## Zr3PdPt2ZnAl2 (Amm2)
r²SCAN results
bare intraband plasma frequency ħω_p: 3.39 eV
minimum unscreened plasma energy over polarizations: 1.34 eV
lowest plasmon frequency: 15.86 eV
αs (opaque sample): 44 %
visible light transmission (VLT) through a 10 nm film: 17 %
hyperbolic spectral bandwidth Δ(ħω): 0.30 eV

## CaInGeH (P3m1)
HISS results
average volume per atom: 20.4 Å³/atom

## AcZn2PAsN3 (Cm)
PET-OMat-S (machine-learned potential) results
bulk modulus B0: 68 GPa

## intermetallic WCo5Al4 (P4/mmm)
r²SCAN results
calculated fundamental gap including spin–orbit effects: 0.00 eV

## Tl2WCl4Br2 (C2/m)
HSE03 results
remark: doubtful: the run may have ended in a false, metastable or unconverged electronic or spin state
density of states within about 0.4 eV of the Fermi energy: 0.448 states/eV per atom

## copper iron sulfide Cu3FeS4 (I-42m)
r²SCAN results
G: 22.0 GPa
Young's modulus of elasticity: 60.8 GPa
Poisson coefficient: 0.38
density: 4.41 g/cm^3
K: 85.5 GPa
universal anisotropy factor AU: 0.77
lab value: Cu3FeS4 (idaite): density 4.2 g/cm³ (specific gravity)

## magnesium niobium nitride Mg2NbN2 (P-3m1)
r²SCAN+rVV10 results
magnetic moment: 0.00 μB per atom

## film of cubic BeSe(110) on cubic PbSe(110)
r²SCAN+rVV10 results
work of interfacial separation: 0.353 J/m2
minimum interfacial distance: 2.29 Å
potential step due to the interface dipole: 1.38 eV

## intermetallic LaPt2Al3 (P6/mmm)
r²SCAN results
electronic DOS at the Fermi energy: 0.49 per eV per atom

## cobalt scandium oxide CoScO3 (Pnma)
r²SCAN + SOC results
valence-band spin splitting Δv: 0.00 meV
valence-band spin-splitting coefficient α: 0.00 eV Å
SOC-induced conduction-band spin splitting: 0.00 meV
spin-splitting parameter α of the conduction band: 0.00 eV Å

## manganese platinum oxide MnPt3O6 (Cmmm), neutral V(O) (3-fold site), 30-atom cell, from the pure elements
DFT-LDA results
remark: not the ground state; doubtful: it includes the strain energy of another functional's geometry
ΔEf: 3.06 eV

## Mg2Pb3S3Se2 (R-3m), +2% biaxial strain in the (10-10) plane
MGGAC results
calculated min. direct gap: 1.668 eV

## CaTi(BO3)2 (R-3)
an independent-particle absorption spectrum (r²SCAN, shifted to HSE06's gap) results
calculated offset of the absorption edge above Eg: 0.01 eV
birefringence Δn at 589 nm: 0.115
refractive index at a wavelength of 589 nm: 1.93

## Ti2SnTaO8 (Cmmm)
r²SCAN+U results
mean Ti spin moment together with the spin it induces in its surroundings: 0.50 Bohr magnetons

## BaCu2(AsO4)2 (P21/c)
r²SCAN results
one-dimensional rms displacement of Ba atoms at 0 K: 0.041 Å
one-dimensional rms displacement of Cu atoms at 0 K: 0.045 Å
one-dimensional rms displacement of As atoms at 0 K: 0.036 Å
one-dimensional rms displacement of O atoms at 0 K: 0.061 Å

## film of tetragonal MnGa(110) on orthorhombic CaAg(010)
r²SCAN+rVV10 results
work of interfacial separation: 1.60 J/m2
minimum interfacial distance: 2.85 Å
Φ(MnGa) − Φ(CaAg): 1.81 eV

## gallium americium oxide GaAm3O6 (Cmc21)
r²SCAN results
effective electron mass in the a direction: 18 mₑ
electron effective mass me* along the c direction: 18 mₑ

## (101)-oriented Li2Ag4P6O18·2H2O surface (P-1), H-terminated, with half a plane of O, Li, AgH, O and O beneath, from the bulk band edges
HSE results
surface ionization energy: 6.42 eV

## Be2TeO (Cmmm)
r²SCAN results
mean bond length at the Te site for 4-fold coordination: 2.434 Å

## intermetallic La2Ru2Ga (Cmce), 99Ru Mössbauer resonance
r²SCAN results
ruthenium isomer shift referenced to metallic ruthenium: -0.16 mm/s
eQV_zz(Ru): -1.18 mm/s
Vzz at the Ru nucleus: -15.2 ×10²¹ V/m²
η of the EFG at Ru: 0.43

## intermetallic Ba2Cd3Ag (R-3m), on the lattice of Ba2Mg3Ag
N12 results
calculated band gap Eg: 0.00 eV

## Pt3TeSe3S2 (Cm)
GGA-PBEsol results
average volume per atom: 20.4 Å³/atom

## KAuSi2 (P4/mmm)
optPBE-vdW results
remark: doubtful: the gap is so narrow that the bands may be inverted
reciprocal of the direction-averaged inverse hole effective mass: 0.518 mₑ

## sodium cerium zirconium sulfide Na3CeZr2S6 (C2/m)
HSE results
calculated band gap Eg: 0.00 eV

## intermetallic Ba2Pt4In3Sn (P-4m2)
r²SCAN results
PDOS(EF) of barium 5d orbitals per eV per atom of Ba: 0.47
PDOS(EF) of platinum 5d orbitals per eV per atom of Pt: 0.27
PDOS(EF) of indium 5s orbitals per eV per atom of In: 0.10
PDOS(EF) of indium 5p orbitals per eV per atom of In: 0.48
PDOS(EF) of tin 5s orbitals per eV per atom of Sn: 0.037
PDOS(EF) of tin 5p orbitals per eV per atom of Sn: 0.67

## iron tantalum oxide FeTaO4 (P2/c)
r²SCAN+U shifted to the HSE06 gap results
index of refraction along b at a wavelength of 589 nm: 2.27
n (λ = 589 nm, E nearly ⊥ ab): 2.34
refractive index for 589 nm light polarised at an angle of 8° to the a-axis: 2.38

## Rb3Al2(PO4)3 (Cmc21)
HSE results
electronic dielectric constant: 2.21
n: 1.49
birefringence magnitude: 0.013
sub-gap reflectivity R: 0.038
electronic polarisability: 22.4 Å³ per formula unit

## silver copper fluoride Ag2Cu3F8 (C2/m)
r²SCAN results
remark: without LO-TO splitting
maximum zone-center phonon frequency (no LO-TO splitting): 488 cm^-1

## intermetallic NiAuBi4 (C2/c)
r²SCAN+rVV10 results
hyperbolic spectral bandwidth Δ(ħω): 0.00 eV
mean imaginary part of the interband dielectric function from 800 to 2500 nm: 57

## MgZnNiPtS4 (Pm)
r²SCAN+rVV10 results
formation energy per atom: -0.85 eV/atom

## intermetallic Nb2TaMo3 (P4mm)
r²SCAN results
electron-phonon resistivity at 300 K: 6.8 uOhm cm

## platinum silver nickel silicide Pt2AgNiSi4 (Pm), +3% biaxial strain in the (001) plane
r²SCAN results
unit-cell parameter a: 5.677 Å
b lattice parameter: 3.657 Å
unit-cell parameter c: 5.854 Å
density: 9.141 g/cm^3
average nearest-neighbor distance: 2.388 Å
d_min(Ni–first shell): 2.356 Å